Calculated properties

monoclinic C9H16N3O2P [No. 4] by r2SCAN+rVV10 -> electron density of states mass 6.0 m_e, effective density of conduction states at 300 K 3.6e+20 per cm³, distance to the next conduction band 0.00 eV, hole mass 4.6 m_e, hole density of states mass 5.0 m_e, effective density of valence states at 300 K 2.8e+20 per cm³
trigonal O6 Sr1 W1 Zr1 [No. 163] by r²SCAN -> electron density of states mass 2.8 m_e, effective density of conduction states at 300 K 1.2e+20 per cm³, distance to the next conduction band 0.03 eV, hole mass 3.4 m_e, hole density of states mass 6.5 m_e, effective density of valence states at 300 K 4.2e+20 per cm³
V2OF5 [P1] by r2SCAN+U -> electron density of states mass 8.3 m_e, effective density of conduction states at 300 K 6e+20 per cm³, distance to the next conduction band of its spin 0.15 eV, hole mass 13 m_e, hole density of states mass 9.7 m_e, effective density of valence states at 300 K 7.6e+20 per cm³
orthorhombic Cr1 S3 Sm1 [No. 62] by r²SCAN -> electron density of states mass 0.53 m_e, effective density of conduction states at 300 K 9.6e+18 per cm³, distance to the next conduction band of its spin 0.40 eV, hole mass 0.57 m_e, hole density of states mass 0.72 m_e, effective density of valence states at 300 K 1.5e+19 per cm³
C8H10ClN3O2 [P-1] by r2SCAN+rVV10 -> electron density of states mass 6.6 m_e, effective density of conduction states at 300 K 4.2e+20 per cm³, distance to the next conduction band 0.13 eV, hole mass 30 m_e, hole density of states mass 17 m_e, effective density of valence states at 300 K 1.8e+21 per cm³
monoclinic Cl5 K1 Mn1 Pb1 [No. 15] by r2SCAN+U+rVV10 -> electron density of states mass 3.8 m_e, effective density of conduction states at 300 K 1.9e+20 per cm³, distance to the next conduction band of its spin 0.10 eV, hole mass 2.6 m_e, hole density of states mass 3.7 m_e, effective density of valence states at 300 K 1.8e+20 per cm³
RbLi2P [Pmmn] by r²SCAN -> electron density of states mass 0.33 m_e, effective density of conduction states at 300 K 4.7e+18 per cm³, distance to the next conduction band 0.93 eV, hole mass 0.68 m_e, hole density of states mass 1.5 m_e, effective density of valence states at 300 K 4.8e+19 per cm³
Ca3C3Se [P-6m2] by r²SCAN -> electron density of states mass 3.9 m_e, effective density of conduction states at 300 K 2e+20 per cm³, distance to the next conduction band 0.83 eV, hole mass 0.84 m_e, hole density of states mass 1.3 m_e, effective density of valence states at 300 K 3.5e+19 per cm³
monoclinic thallium tetrachloroaurate [No. 15] by r2SCAN+rVV10 -> electron density of states mass 6.1 m_e, effective density of conduction states at 300 K 3.7e+20 per cm³, distance to the next conduction band 0.00 eV, hole mass 2.1 m_e, hole density of states mass 4.2 m_e, effective density of valence states at 300 K 2.2e+20 per cm³